Within DFT (r2SCAN), Sn$_2$InY$_5$ (I4/mcm) is found to have a σ$_{abs}$/V for a small spherical nanoparticle in water at λ = 400–700 nm of 21 μm²/μm³ and a σ$_{abs}$/V for a small spherical nanoparticle in water at λ = 700–1350 nm of 6.7 μm²/μm³. Within DFT (r2SCAN), Sn$_3$Cu$_8$Mg (P3m1) is found to have a σ$_{abs}$/V for a small spherical nanoparticle in water at λ = 400–700 nm of 12 μm²/μm³ and a σ$_{abs}$/V for a small spherical nanoparticle in water at λ = 700–1350 nm of 2.5 μm²/μm³. Within DFT (r2SCAN), MoPt2Zn (P4/mmm) is found to have a σ$_{abs}$/V for a small spherical nanoparticle in water at λ = 400–700 nm of 12 μm²/μm³ and a σ$_{abs}$/V for a small spherical nanoparticle in water at λ = 700–1350 nm of 3.8 μm²/μm³. Within DFT (r2SCAN), ZnNi$_3$ (Pmmn) is found to have a σ$_{abs}$/V for a small spherical nanoparticle in water at λ = 400–700 nm of 19 μm²/μm³ and a σ$_{abs}$/V for a small spherical nanoparticle in water at λ = 700–1350 nm of 3.8 μm²/μm³.